Zr6FeGa2 [P-62m]
functional: r²SCAN+DMFT at 600 K with a fixed double counting
magnetic ions' share of the states at the poorer edge of the gap by DMFT, taken as 0 if there is no gap or a wide band sets it: 0.00 %

NaCu3Ni4O12 [Im-3]
functional: r²SCAN+DMFT at 600 K
magnetic ions' share of the states at the poorer edge of the gap by DMFT, taken as 0 if there is no gap or a wide band sets it: 0.00 %

orthorhombic CaFeO3
functional: r²SCAN+DMFT at 600 K
magnetic ions' share of the states at the poorer edge of the gap by DMFT, taken as 0 if there is no gap or a wide band sets it: 0.00 %

Ti3V2N5 [P2/c], double counting: following, bands: pbesol, kelvin: 600
functional: PBEsol+DMFT at 600 K
magnetic ions' share of the states at the poorer edge of the gap by DMFT, taken as 0 if there is no gap or a wide band sets it: 0.00 %